compound; symmetry; method; reflectance at 450 nm [%]; reflectance at 550 nm [%]; reflectance at 633 nm [%]; reflectance at 650 nm [%]
YPd₅Al₂; I4/mmm, No. 139; DFT-r2SCAN; 51; 47; 47; 48
Ba₂LaPd₄Sn₃; P4̄m2, No. 115; DFT-r2SCAN; 37; 46; 48; 48
Mg₂Pt₆B; P4/mmm, No. 123; DFT-r2SCAN; 63; 71; 71; 71
RuIr₅B₄; C2/m, No. 12; DFT-r2SCAN; 46; 51; 54; 54